DFT results

Within r2SCAN+rVV10, mercuric oxide (HgO) [C2/c] is found to have an ε$_s$ of 10.9. In the lab, HgO (red, Pnma) shows a static permittivity of 12.6 (298 K, at 100 kHz).